compound & method & cell volume [Å³] \\
\hline
CsCrCl3 (hexagonal, CsNiCl3 type, P63/mmc, 10 atoms per cell) & experiment & 283.4 \\